Simulation summary

According to r2SCAN+rVV10, C$_{20}$H$_{14}$O$_{10}$Zn (space group #2) has a theoretical band-gap energy of 2.71 eV. At the PBEsol level, anti-rutile dititanium nitride ((100) biaxial strain, ε = +1.2%) shows a theoretical band-gap energy of 0.00 eV. According to WC, Sc2CrAuC (space group Cmmm) (parallel spins) has a theoretical band-gap energy of 0.00 eV. According to HSE06, TaLu$_{2}$KO$_{6}$ (space group #12) has a theoretical band-gap energy of 5.55 eV. At the HSE06 level, Cu3SbTe4 (space group I-42m) shows a theoretical band-gap energy of 0.00 eV. At the HSE06 level, Mg$_{2}$CaAsP (space group #156) shows a theoretical band-gap energy of 2.01 eV. At the r2SCAN level, Sn$_{4}$Ti$_{6}$Sc (space group #166) shows a theoretical band-gap energy of 0.00 eV. According to HSE06, Ge$_{2}$Si (space group #156) (-2.25% biaxial strain parallel to (0001), zero out-of-plane strain) has a theoretical band-gap energy of 0.92 eV. At the r2SCAN+U level, VTiBa$_{2}$O$_{6}$ (space group #139) shows a theoretical band-gap energy of 0.71 eV. At the HSE06 level, Na2PbRh2O6 (space group C2/m) shows a theoretical band-gap energy of 2.27 eV. According to r2SCAN, AlPtRhMg (space group #216) has a theoretical band-gap energy of 0.00 eV. At the r2SCAN level, GaMnSi (space group #139) shows a theoretical band-gap energy of 0.00 eV.